Simulation summary

r2SCAN run on triclinic Cr2S3 (chromium(III) sulfide) (P-1, no. 2) finished: ΔE to next VB (same spin) = 0.01 eV
r2SCAN+U run on tetragonal ordered K2.75Li0.25MnO4 (I-42m, no. 121) finished: ΔE to next VB (same spin) = 0.01 eV
r2SCAN run on trigonal Pu2TlRb3O9 (P-3m1, no. 164) finished: ΔE to next VB (same spin) = 0.83 eV
r2SCAN+U+rVV10 run on trigonal CoCd2Br6 (P-31m, no. 162) finished: ΔE to next VB (same spin) = 0.00 eV
r2SCAN+U run on monoclinic W2CrLiO8 (C2/c, no. 15) finished: ΔE to next VB (same spin) = 0.14 eV
r2SCAN run on CrVS3 (P21/m) finished: ΔE to next VB (same spin) = 0.39 eV
r2SCAN+rVV10 run on MnMoSe4 (P-6m2) finished: ΔE to next VB (same spin) = 0.00 eV